Within r2SCAN+U+rVV10, cubic perovskite thallium manganese trichloride (space group Pm3̄m) is found to have a Neel temperature of 120 K, a mean field temperature of 174 K, a Curie Weiss temperature of -215 K, a magnon bandwidth of 18 meV and a fastest magnon speed of 7.8 km/s. When it is measured, the Curie-Weiss temperature is -231 K (powder, fit above 160 K). When TlMnCl3 (phase not stated) is measured, the Néel temperature is 118 K (neutron scattering).
Ca₂RuSbO₆ (space group P2₁/c) was studied in r²SCAN, where its Neel temperature equals 13 K, its mean field temperature equals 17 K, its Curie Weiss temperature equals -16 K, its magnon bandwidth equals 9.8 meV, its fastest magnon speed equals 6.3 km/s and its slowest magnon speed equals 2.8 km/s.
NaAg₂LuF₈ (space group I422) was studied in r²SCAN, where its Neel temperature equals 20 K, its mean field temperature equals 25 K, its Curie Weiss temperature equals -18 K, its magnon bandwidth equals 15 meV, its fastest magnon speed equals 9.0 km/s and its slowest magnon speed equals 4.9 km/s.
Cu₂MnSnSe₂S₂ (space group C2) was studied in r²SCAN, where its Neel temperature equals 23 K, its mean field temperature equals 36 K, its Curie Weiss temperature equals -60 K, its magnon bandwidth equals 5.0 meV, its fastest magnon speed equals 4.0 km/s and its slowest magnon speed equals 0.74 km/s.